Task: estimate the r2SCAN result for a dilute solid solution of aluminum in TbRhZn [Pnma] (remark: it replaces Zn; with a chemical potential of -0.47 eV for the replaced atom).
Answer: solution energy referenced to the solute's elemental chemical potential -1.04 eV

Task: estimate the r2SCAN result for a dilute solid solution of phosphorus in Ti3Ge [I-4] (remark: it replaces Ge; with a chemical potential of -2.01 eV for the replaced atom).
Answer: solution energy referenced to the solute's elemental chemical potential -3.65 eV